Computed values

[r2SCAN with HSE06's shift] a-Te0.52Sb0.2In0.18S0.1 (remark: a learned potential made the glass): refractive index at a wavelength of 1550 nm = 3.890
[r2SCAN with HSE06's shift] amorphous Ge37Te36Se27 (remark: a learned potential made the glass): refractive index at a wavelength of 1550 nm = 3.713
[r2SCAN with HSE06's shift] amorphous Sb27Ge5Te56S12 (remark: a learned potential made the glass): refractive index at a wavelength of 1550 nm = 4.561
[r2SCAN with HSE06's shift] amorphous Ge38Si25Te29Se8 (remark: a learned potential made the glass): refractive index at a wavelength of 1550 nm = 4.049